Task: estimate the DFT-HSE06 result for CuAu-type CuInS2.
Answer: unit-cell volume 86.12 Å³, number of atoms in the cell 4 and volume per atom 21.53 Å³

Task: estimate the DFT-PBEsol result for trigonal Pb3Bi2 in No. 164.
Answer: unit cell volume 179.4 Å³ and number of formula units Z 1